[DFT-r2SCAN] AgAl(SeO3)2 in Pna21: mean electron mass = 1.20 electron masses